Simulation summary

Crystal; Space group; Method; Result
AgGaHg2S2Se2; Fmm2; r²SCAN; "volume of the unit cell (Z = 4) 813.8 Å³; volume per atom 25.43 Å³"
B4Ba2Se13; P2_1/c; r²SCAN; volume of the unit cell (76 atoms) 1936 Å³